Computed values

With r2SCAN meta-GGA, we obtain for Hf3Cu3N (space group Fd-3m) a cell volume V of 1612 Å³ and a number of atoms in the cell of 112.

Calculations on Ag3PS4 (space group I-42m) with r2SCAN meta-GGA yield a unit cell volume (16 atoms) of 347.4 Å³.

With r2SCAN meta-GGA, we obtain for Pd8Si (space group Pbcm) a unit cell volume (Z = 4) of 532.4 Å³.

With PBE+D3(BJ), we obtain for beta-GaSe a unit cell volume (8 atoms) of 195.4 Å³.

With PET-MAD-S 1.6+D3(BJ) (machine-learned potential), we obtain for FrInSe2 (space group R-3m) a unit cell volume (hexagonal axes) of 367.7 Å³, a number of atoms in the cell of 12 and a volume per atom of 30.64 Å³.

Calculations on Ni2CoPd (space group P4/mmm) with EAM (force field) yield a unit cell volume of 48.47 Å³, a number of formula units Z of 1 and a volume per atom of 12.12 Å³.

Calculations on Hf2Nb3N5 (space group R-3m) with DFT (PBE) yield a cell volume V (hexagonal axes, Z = 3) of 335.8 Å³.

Calculations on Fe2Co (space group I4/mmm) with r2SCAN meta-GGA yield a cell volume V of 69.12 Å³ and a number of formula units Z of 2.

Calculations on Mg6Zn3HgS2Te8 (space group Cm) with PET-MAD-S 1.6+D3(BJ) (machine-learned potential) yield a unit-cell volume of 1184 Å³ and a number of atoms in the cell of 40.

With DFT-LDA, we obtain for Nb2CN (space group C2/m) a conventional cell volume of 171.0 Å³, a number of formula units Z of 4 and a volume per atom of 10.69 Å³.

With r2SCAN meta-GGA, we obtain for Ag8GeS6 (space group Pna2_1) a unit cell volume of 1208 Å³ and a number of formula units Z of 4.

Calculations on MnVO4 (space group I4_1md) with r2SCAN+U yield a cell volume (Z = 4) of 229.7 Å³.

With DFT (PBEsol), we obtain for AuGaS2 (space group I-42d) (remark: doubtful: two programs disagree under PBEsol) a cell volume of 331.7 Å³, a number of formula units Z of 4 and a volume per atom of 20.73 Å³.

Calculations on HfTaN3 (space group Pnma) with r2SCAN meta-GGA yield a conventional cell volume (Z = 4) of 209.4 Å³.

Calculations on Ga2PAs (space group P3m1) with r2SCAN meta-GGA yield a cell volume V of 171.7 Å³ and a number of formula units Z of 2.

Calculations on Ti3Co5B2 (space group P4/mbm) with DFT (PBE) yield a conventional cell volume of 217.2 Å³ and a number of atoms in the cell of 20.

With DFT (PBEsol), we obtain for LuGe2TaO8 (space group I-4) a conventional cell volume of 248.2 Å³, a number of atoms in the cell of 24 and a volume per atom of 10.34 Å³.

Calculations on TiIrCoAl (space group P4mm) with DFT (PBE) yield a cell volume V of 53.88 Å³ and a number of formula units Z of 1.

With r2SCAN meta-GGA, we obtain for Pd2Au (space group Immm) a cell volume V of 94.60 Å³ and a number of formula units Z of 2.

Calculations on CdHg2SeTe2 (space group P3m1) with r2SCAN meta-GGA yield a volume of the unit cell of 199.7 Å³, a number of formula units Z of 1 and a volume per atom of 33.28 Å³.

Calculations on NbWMo (space group P3m1) with SCAN yield a cell volume (3 atoms) of 48.78 Å³.

With PBE+D3(BJ), we obtain for Ga4PAs3 (space group I-42m) a conventional cell volume of 357.9 Å³ and a number of formula units Z of 2.

Calculations on AgScS2 (space group P6_3mc) with r2SCAN+rVV10 yield a volume of the conventional unit cell (8 atoms) of 152.5 Å³.

With PET-MAD-S 1.6 (machine-learned potential), we obtain for S (space group P3_221) a unit cell volume of 83.21 Å³ and a number of atoms in the cell of 3.

Calculations on Ce2SnPbO6 (space group R3) with DFT (PBEsol) yield a cell volume V (hexagonal axes) of 489.8 Å³ and a number of atoms in the cell of 30.

With PET-OMat-S (machine-learned potential), we obtain for CoCu4 (space group P-1) a volume of the unit cell of 58.07 Å³ and a number of atoms in the cell of 5.

Calculations on CaMg3Be4Si8P16 (space group P1) with LAK yield a cell volume V (Z = 1) of 619.5 Å³.

With PET-OMAD-S (machine-learned potential), we obtain for W4SiC2P (space group P-6m2) a volume of the conventional unit cell of 100.9 Å³, a number of formula units Z of 1 and a volume per atom of 12.61 Å³.

Calculations on GeNb2O6 (space group C2/c) with DFT (PBEsol) yield a volume of the conventional unit cell (Z = 4) of 458.3 Å³.

Calculations on Rb2HfO3 (space group Cmcm) with r2SCAN meta-GGA yield a conventional cell volume (Z = 4) of 463.4 Å³ and a volume per atom of 19.31 Å³.

With r2SCAN meta-GGA, we obtain for MgScGaTiO6 (space group P2/m) a conventional cell volume of 229.2 Å³ and a number of atoms in the cell of 20.

Calculations on CsCuS (space group Cmcm) with DFT (PBEsol) yield a unit cell volume (12 atoms) of 433.2 Å³ and a volume per atom of 36.10 Å³.